Calculated properties

Within DFT (r2SCAN), F on O's site in theta-Al2O3 (C2/m) is found to have a metastable transition level above valence band (+1/0) of 5.46 eV and a metastable transition level above valence band (0/-1) of 5.13 eV.